First-principles data

| formula | space group | method | result |
|---|---|---|---|
| monoclinic RbHf$_2$AsS$_3$ | Pm, No. 6 | r2SCAN with spin-orbit coupling | fraction of the CBM spin texture along a single axis (r2SCAN) 100 %; valence-band-edge valley splitting calculated with r²SCAN 0.000 meV |
| trigonal barium gallium tin hydride (BaGaSnH) | P3m1, No. 156 | r2SCAN with spin-orbit coupling | fraction of the CBM spin texture along a single axis (r2SCAN) 50 %; CB-edge spin splitting Δ$_c$ from r2SCAN 0.000 meV; valence-band-edge spin splitting calculated with r²SCAN 0.000 meV; energy separation between the valence-band maximum and the split-off band in r2SCAN 0.360 eV; r2SCAN Rashba coefficient α$_R$ at the CBM 0.17 eV Å |